Simulation summary

Task: estimate the r2SCAN result for hexagonal V₂N.
Answer: atomic volume 10.3 Å^3/atom

Task: estimate the HSE06 result for the Y-Pd-Cd compound YPdCd₄ (space group F4̄3m, no. 216).
Answer: wavenumber of the lowest-lying optical phonon at the Brillouin zone centre (negative if imaginary) -37.88 cm^-1

Q: What does r2SCAN give for the V-Ni-Pd compound VNi₃Pd₂ (space group Cmmm, no. 65)?
A: The free-carrier plasma energy without interband screening is 3.61 eV, the minimum unscreened ħω_p over polarizations is 3.09 eV, the negative of the ratio of the real to the imaginary part of the permittivity at 633 nm is 0.47, the solar absorptance of an opaque sample is 29 %, the light transmittance τ_v of a 10 nm layer is 11 % and the spectral width of the hyperbolic regime is 0.00 eV.

Q: What does r2SCAN give for YZr₄N₄ (yttrium zirconium nitride) (space group C2/m, no. 12)?
A: The magnetization M is 0.00 μB/atom.

Q: What does r2SCAN give for TaAs2 (space group C2/m)?
A: The theoretical density is 10.14 g/cm^3, the ΔE vs. competing phases is -113 meV/atom, the energy of cohesion is 5.10 eV atom⁻¹ and the DOS(E_F) is 0.07 per eV per atom.
As measured, TaAs2 (C2/m) has a density of 10.34 g/cm³ (NbAs2 type, X-ray density, X-ray diffraction).

Q: What does r2SCAN give for the Y-Zn-Al compound YZn₁₁Al (space group C2/m, no. 12)?
A: The volume-normalized absorption cross section of a small nanosphere in water (400–700 nm) is 7.3 μm²/μm³ and the volume-normalized absorption cross section of a small nanosphere in water (700–1350 nm) is 3.2 μm²/μm³.

Q: What does r2SCAN give for YZrF7 (space group P21)?
A: The avg. Bader charge (Y) is 2.45 e, the avg. Bader charge (Zr) is 2.91 e and the avg. Bader charge (F) is -0.77 e.

Q: What does r2SCAN give for the Gd-Mo-Al compound GdMo₂Al₄ (space group I4/mmm, no. 139)?
A: The magnitude of the Mo quadrupole coupling constant is 5.75 MHz, the highest Mo NQR frequency is 1.73 MHz, the Al-site V_zz is -2.88 ×10²¹ V/m², the quadrupole asymmetry parameter for aluminum is 0.30, the magnitude of the Al quadrupole coupling constant is 10.2 MHz and the highest Al NQR frequency is 3.01 MHz.

Task: estimate the r2SCAN result for the Zn-Sn compound Zn₂Sn (space group Cmcm, no. 63).
Answer: ΔH_f 0.12 eV atom⁻¹

Q: What does r2SCAN give for Ca₂RhPd₃Sb₄ (calcium rhodium palladium antimonide) (space group P4̄m2, no. 115)?
A: The Sb 5p PDOS per atom integrated over occupied states is 3.6 and the band center ε_5p − E_F of occupied Sb states is -3.60 eV.

Q: What does r2SCAN give for RuBO₃ (space group R3̄c, no. 167) (temperature: 300) (remark: without scattering by spins)?
A: The maximum directional lattice thermal conductivity at room temperature from the Boltzmann transport equation with r2SCAN is 50.79 W/(m·K), the isotopically pure average lattice thermal conductivity at room temperature (r2SCAN, BTE) is 52.17 W/(m·K), the r2SCAN phonon thermal conductivity in the a direction at room temperature from Boltzmann transport theory is 50.79 W/(m·K), the b-axis κ_l at room temperature obtained by solving the BTE with the r²SCAN functional is 50.79 W/(m·K) and the r2SCAN BTE lattice thermal conductivity along c at room temperature is 46.50 W/(m·K).

Q: What does r2SCAN give for Zr₂IrP (zirconium iridium phosphide) (space group P2₁/m, no. 11)?
A: The elastic constant C44 is 94.8 GPa, the elastic constant C55 is 74.8 GPa, the elastic constant C66 is 94.2 GPa, the elastic constant C15 is -20.9 GPa, the elastic constant C25 is -6.3 GPa and the elastic constant C35 is -8.9 GPa.

Q: What does r2SCAN give for KCuThS3 (space group Cmcm)?
A: The m_e* is 1.10 m_e.

Task: estimate the a photovoltaic cell's simulation (drift-diffusion, with HSE06's gap and AMSET on r2SCAN's bands) result for Mg₂Cd₂Te₃Se (space group Cmm2, no. 35) (light: 638, lifetime: 1, gap: HSE06, bands: semilocal).
Answer: η_PV (638 nm laser illumination) 0.00 %

Task: estimate the r2SCAN+U result for CaMnO2 (space group Pmmn) (at 300 K).
Answer: a-axis lattice thermal conductivity 5.7 W/(m·K), κ_L along b 4.5 W/(m·K) and κ_L along c 3.9 W/(m·K)

Q: What does r2SCAN+rVV10 give for Bi₂NiS₅ (bismuth nickel sulfide) (space group P1, no. 1)?
A: The theoretical density is 5.81 g/cm^3, the ΔE vs. competing phases is 84 meV/atom, the energy of cohesion is 3.54 eV atom⁻¹ and the DOS(E_F) is 0.04 per eV per atom.

Q: What does r2SCAN+rVV10 give for amorphous lanthanum silicon zirconium oxide (La₀.₅₉Si₀.₃Zr₀.₁₁O₁.₇₀₅) (remark: a learned potential made the glass; this method failed its lab check; its conductivities tend to be low)?
A: The Allen–Feldman thermal conductivity κ_AF at T = 600 K is 0.756 W/(m·K).

Q: What does r2SCAN give for the Ba-Ir-Zn-Sn compound Ba₂Ir₂ZnSn₃ (space group Cm, no. 8) (remark: metallic, and in good metals electrons carry most of the heat)?
A: The B/G ratio is 2.30, the v_l is 3.35 km/s, the transverse elastic wave velocity v_t is 1.76 km/s, the average speed of sound is 1.96 km/s, the Debye temp. is 197 K and the minimum lattice contribution to the thermal conductivity is 0.43 W/(m·K).

Q: What does r2SCAN+rVV10 give for PbSbSe₂F (space group P4/nmm, no. 129)?
A: The layer thickness z_max − z_min from atomic coordinates is 11.19 Å, the lattice strain on going from bulk to free-standing monolayer is -0.4 %, the layer-to-layer distance in the crystal is 14.24 Å and the shortest interatomic distance between layers is 3.44 Å.

Q: What does HSE06 give for CdZn₃Se₂S₂ (space group P4̄m2, no. 115)?
A: The calculated direct band gap is 2.28 eV, the theoretical density is 4.83 g/cm^3 and the ΔE vs. competing phases is 28 meV/atom.

Q: What does r2SCAN give for Ta3AsS3 (space group P63/m)?
A: The volume-normalized absorption cross section of a small nanosphere in water (400–700 nm) is 14 μm²/μm³ and the volume-normalized absorption cross section of a small nanosphere in water (700–1350 nm) is 6.8 μm²/μm³.

Task: estimate the HSE06 result for ZnGeAs₂ (space group P4̄m2, no. 115).
Answer: calculated direct band gap 0.24 eV, calculated band gap with SOC 0.09 eV and calculated min. direct gap (incl. SOC) 0.14 eV
As measured, ZnGeAs2 (chalcopyrite, I-42d) has a band gap of 1.15 eV (at Γ).

Q: What does r2SCAN give for the Ti-Fe-Ga compound Ti₄Fe₂Ga₅ (space group P2/m, no. 10)?
A: The mean-field transition temperature T_MF is 502 K, the Curie–Weiss temperature is 502 K and the energy width of the spin-wave spectrum is 348 meV.

Task: estimate the r2SCAN result for Ga₄AsP₃ (space group P4̄3m, no. 215) (remark: signs depend on the cell's orientation).
Answer: electronic contribution to the Pockels coefficient r41 2.15 pm/V